Nb3Al (triniobium aluminide) in P4/mmm, #123 / PET-OMat-S (machine-learned potential) / cell volume V (4 atoms) 70.97 Å³
B3P2Bi in P3m1, #156 / PET-OMat-S (machine-learned potential) / cell volume V (12 atoms) 175.7 Å³
dhcp aluminum / DFT (LDA) / cell volume V (4 atoms) 63.85 Å³
Ga3ZnTi2 in Cmmm, #65 / DFT (PBEsol) / cell volume V (12 atoms) 178.8 Å³
Li3Ta12O31 in Pm / DFT (r2SCAN) / cell volume V 587.4 Å³ / number of atoms in the cell 46 / volume per atom 12.77 Å³
Al5AuW2 in P4/mmm, #123 / DFT (LDA) / cell volume V 119.9 Å³ / number of formula units Z 1
Be3CO2N2 in P-4m2 / DFT (PBE) / cell volume V (8 atoms) 52.24 Å³
PbZnCu2Se4 in I-42m, #121 / vdW-DF-cx / cell volume V (Z = 2) 393.2 Å³
Mo2WO6 in P4_2/mnm, #136 / r²SCAN+U / cell volume V (Z = 2) 213.7 Å³
polar orthorhombic hafnia in Pca2_1, #29 / DFT (r2SCAN) / cell volume V (12 atoms) 131.8 Å³ / volume per atom 10.98 Å³
fcc platinum / DFT (r2SCAN) / cell volume V 61.31 Å³ / number of atoms in the cell 4
Ga4Nb2Hf3 in P6_3/mcm, #193 / DFT (r2SCAN) / cell volume V (18 atoms) 317.9 Å³